DFT results

[rev-vdW-DF2] AuCaSi in P-6m2: volume of the unit cell = 62.18 Å³, number of formula units Z = 1
[PET-OMat-S (machine-learned potential)] Al2CoRh in Fm-3m: cell volume (Z = 4) = 202.0 Å³
[revTPSS] CuSe (copper(II) selenide) in Fm-3m: unit cell volume (8 atoms) = 130.0 Å³
[r²SCAN+rVV10] TaInOBr2Cl2 in C2: unit cell volume = 351.3 Å³, number of formula units Z = 2
[PBEsol] Ge3Sn in C2/m: unit cell volume = 411.0 Å³, number of formula units Z = 4
[r²SCAN] InZnPd4Sc2 in R-3m: conventional cell volume (hexagonal axes, 24 atoms) = 398.6 Å³
[r²SCAN+D3(BJ)] Rb2SnBrClI4 in I4mm: cell volume V = 700.6 Å³, number of formula units Z = 2
[PBEsol] SnPbSeS in Pmm2: unit-cell volume = 209.1 Å³, number of formula units Z = 2
[PBEsol] α-PbO2-type germanium dioxide in Pbcn: cell volume V (Z = 4) = 110.9 Å³
[r²SCAN] Ba3In3Sn in C2/m: volume of the unit cell (28 atoms) = 1062 Å³
[r²SCAN+rVV10] Zn2TeS in I-42d: unit cell volume = 374.4 Å³, number of atoms in the cell = 16
[r²SCAN+U] Ni2K3F8 in Cmmm: cell volume (52 atoms) = 764.9 Å³